{"compound": "Sn2PbGeTe4", "space_group": "Cm", "method": "r2SCAN's bands fitted to HSE06's (with spin-orbit coupling)", "energy gap E_g of the band structure used, at the HSE06+SOC level [eV]": 0.27}
{"compound": "PtPbO2", "space_group": "Imma", "method": "r²SCAN", "cell volume per atom [Å^3/atom]": 15.4}
{"compound": "double perovskite RuGdSr2O6", "method": "r²SCAN", "hole effective mass at 8° from the normal to the ab plane [m_0]": 2.2, "hole effective mass along b [m_0]": 4.1, "hole mass 8° off the a-axis [m_0]": 4.4}
{"compound": "InNi4Y2Si3", "space_group": "P-4m2", "method": "r²SCAN", "zz component of the Y electric-field-gradient tensor in its principal axis system [×10²¹ V/m²]": 3.79, "asymmetry parameter η of the Y EFG tensor": 0.42, "zz component of the In electric-field-gradient tensor in its principal axis system [×10²¹ V/m²]": -9.69, "asymmetry parameter η of the In EFG tensor": 0.00, "In quadrupolar coupling magnitude [MHz]": 181, "frequency of the uppermost In NQR line [MHz]": 30.1}
{"compound": "Ta2WTiC4", "space_group": "I-4m2", "system": "(100) surface, 11.0 Å film", "method": "PET-MAD-S 1.6 (machine-learned potential)", "γ_surf [J/m^2]": 1.34}
{"compound": "InMg2PN4", "space_group": "Pmn21", "method": "r²SCAN", "ion-clamped dielectric constant": 4.69, "ionic permittivity": 4.47, "optical refractive index": 2.17, "optical anisotropy Δn": 0.180, "normal-incidence reflectance below the band gap": 0.136, "electronic part of the polarisability (α_el) [Å³ per formula unit]": 12.5}
{"compound": "TlNbHf2", "space_group": "P4/mmm", "method": "r²SCAN", "D_calc [g/cc]": 12.87, "energy relative to the most stable decomposition products [meV/atom]": -23, "atomization energy per atom [eV per atom]": 5.36, "electronic DOS g(E_F) [per eV per atom]": 0.80}
{"compound": "Al2NbTi3C2 (0001)", "space_group": "P3m1", "system": "outermost layer Al, subsurface Ti, C and Nb", "method": "r²SCAN", "work function φ [eV]": 4.16}
{"compound": "ZnScGaSe3Te", "space_group": "P1", "method": "PBEsol", "cell volume per atom [Å^3/atom]": 27.1}
{"compound": "Ga2Au2HfLa", "space_group": "Amm2", "system": "neutral Ga-site vacancy (VGa), 24 atoms/cell", "method": "HISS", "remark": "doubtful: the average over energy may be far from the value at the Fermi level itself, and can even change the other way", "average DOS within approximately ±0.4 eV of the Fermi level [states/eV per atom]": 0.454}
{"compound": "Pb2Sr3Ba3SbGe3", "space_group": "C2", "method": "rev-vdW-DF2", "average DOS within approximately ±0.4 eV of the Fermi level [states/eV per atom]": 0.545}
{"compound": "Sr3Sc2P4", "space_group": "Pnma", "method": "r²SCAN", "cell volume per atom [Å^3/atom]": 27.8}
{"compound": "Cr2Pt5Al", "space_group": "Pbam", "method": "r²SCAN", "cell volume per atom [Å^3/atom]": 14.7}
{"compound": "NiAgCl4", "space_group": "P2/m", "method": "HSE06", "largest absolute integrated magnetization in any Ni atomic sphere [Bohr magnetons]": 1.69, "largest absolute integrated magnetization in any Ag atomic sphere [Bohr magnetons]": 0.42, "largest absolute integrated magnetization in any Cl atomic sphere [Bohr magnetons]": 0.28}
{"compound": "MgGeAs2", "space_group": "I-42d", "system": "(001) surface, ending in half a plane of As over MgGe, from the bulk band edges", "method": "r²SCAN", "surface electron affinity (EA) [eV]": 4.08}
{"compound": "RhCuTe", "space_group": "Pnma", "method": "r2SCAN, intrinsic part, bands filled at 300 K", "unconventional spin Hall conductivity (r²SCAN, spin polarisation along the spin flow) [ħ/e S/cm]": 71, "σ_SH (r2SCAN) [ħ/e S/cm]": 132}